With DFT (r2SCAN), we obtain for monoclinic Ag₅Cu₂La₅ (C2/m, no. 12) a volume of the conventional unit cell of 619.7 Å³ and a number of formula units Z of 2. Calculations on monoclinic Cu₂BaSiSe₂Te₂ (C2, no. 5) with HSE12s yield a volume of the conventional unit cell of 447.0 Å³ and a number of atoms in the cell of 16. Calculations on GaAlIn2Sb4 (Cm) with hybrid DFT (HSE06) yield a volume of the conventional unit cell (16 atoms) of 511.3 Å³. Calculations on tetragonal PbSr₃Sb₂O (I4mm, no. 107) with SevenNet-0 (machine-learned potential) yield a volume of the conventional unit cell (Z = 2) of 426.4 Å³. Calculations on orthorhombic W₂ULaB₈ (Amm2, no. 38) with DFT (PBEsol) yield a volume of the conventional unit cell of 257.4 Å³, a number of atoms in the cell of 24 and a volume per atom of 10.72 Å³. With DFT (LDA), we obtain for tetragonal dizinc stannate (I4̄2m, no. 121) a volume of the conventional unit cell of 190.3 Å³, a number of atoms in the cell of 14 and a volume per atom of 13.59 Å³. Calculations on triclinic Bi₃SbO₇ (P1̄, no. 2) with HSE06+D3 yield a volume of the conventional unit cell of 317.7 Å³ and a number of formula units Z of 2. With DFT (PBE), we obtain for cubic NiCoFe₁₄ (Pm3̄m, no. 221) a volume of the conventional unit cell (16 atoms) of 184.0 Å³. With r2SCAN+rVV10, we obtain for KGaTe (Cmcm) a volume of the conventional unit cell (Z = 4) of 381.7 Å³. Calculations on monoclinic MnMoTi₂ (P2/m, no. 10) with DFT (PBE) yield a volume of the conventional unit cell of 58.49 Å³ and a number of atoms in the cell of 4. With DFT (PBEsol), we obtain for monoclinic TlK₂CsCl₄ (P2/m, no. 10) a volume of the conventional unit cell of 266.0 Å³, a number of atoms in the cell of 8 and a volume per atom of 33.25 Å³. With DFT (r2SCAN), we obtain for triclinic In₆Cd₃Mg₂ (P1̄, no. 2) a volume of the conventional unit cell of 261.7 Å³, a number of formula units Z of 1 and a volume per atom of 23.79 Å³.